Calculated properties

Crystal  Space group  Theory  Remark  Result
La$_{2}$AlCrS$_{6}$  P2$_{1}$/c, #14  r2SCAN  -  cell volume V (20 atoms) 412.6 Å³; volume per atom 20.63 Å³
La$_{3}$AlO  Pm$\bar{3}$m, #221  PBEsol  -  cell volume 122.6 Å³; number of formula units Z 1
GaAl$_{3}$P$_{3}$Sb  R3m, #160  TPSS  -  conventional cell volume (hexagonal axes) 545.5 Å³; number of formula units Z 3; volume per atom 22.73 Å³
PdAg4Sn  C2/m  r2SCAN  -  unit cell volume 212.1 Å³; number of atoms in the cell 12
BeO  P42/mnm  r2SCAN  -  volume of the conventional unit cell (8 atoms) 57.12 Å³
Y5Sc3As4P4  C2/m  r2SCAN  -  volume of the conventional unit cell (Z = 2) 713.5 Å³; volume per atom 22.30 Å³
Ba$_{3}$Ti$_{2}$S$_{6}$  I4/mmm, #139  HSE06  -  unit cell volume 585.4 Å³; number of formula units Z 2
La$_{2}$S$_{3}$  P$\bar{3}$m1, #164  PW91  -  conventional cell volume 135.8 Å³; number of formula units Z 1; volume per atom 27.15 Å³
Zn$_{3}$S$_{2}$Te  P3m1, #156  r2SCAN-L  -  unit cell volume (Z = 1) 134.7 Å³; volume per atom 22.45 Å³
In$_{2}$PSb  R3m, #160  PBEsol  -  cell volume V (hexagonal axes) 357.0 Å³; number of formula units Z 3
PbFeO(BO$_{3}$)  Pnma, #62  rVV10  -  unit-cell volume 349.2 Å³; number of formula units Z 4
Ge-III  -  GFN1-xTB (tight binding)  -  unit cell volume (12 atoms) 268.3 Å³
CuPd3O4  Cmmm  r2SCAN+U  -  unit cell volume (16 atoms) 193.1 Å³; volume per atom 12.07 Å³
VAlB$_{4}$  P6/mmm, #191  r2SCAN  -  cell volume 49.14 Å³; number of formula units Z 1
Cd$_{3}$ZnS$_{4}$  P$\bar{4}$3m, #215  LDA  -  unit cell volume 180.7 Å³; number of formula units Z 1
Y$_{5}$NiGa$_{2}$  Pbam, #55  r2SCAN  -  volume of the conventional unit cell (16 atoms) 397.8 Å³
Ag2Sn3  P-3m1  PET-OMat-S (machine-learned potential)  doubtful: it relaxed to a cell whose proportions differ from the given one's by over 8%  unit-cell volume 125.3 Å³; number of formula units Z 1
LaAu$_{5}$  P6/mmm, #191  PBEsol  -  cell volume V (Z = 1) 122.8 Å³
Ra2MgUO6  Fm-3m  HSE06  -  conventional cell volume 610.0 Å³; number of formula units Z 4
CaPdAl$_{6}$  P4/mmm, #123  r2SCAN  -  conventional cell volume (Z = 1) 154.4 Å³
BaTaO2N  P31  r2SCAN  -  volume of the unit cell (Z = 3) 209.2 Å³; volume per atom 13.95 Å³
tetragonal YOF  P4/nmm  PBEsol  -  conventional cell volume 78.73 Å³; number of formula units Z 2
Hf$_{2}$ZrPb$_{3}$  Cmmm, #65  HISS  -  conventional cell volume (12 atoms) 280.5 Å³
Ba2RuHgO6  Fm-3m  BEEF-vdW  -  cell volume 620.8 Å³; number of formula units Z 4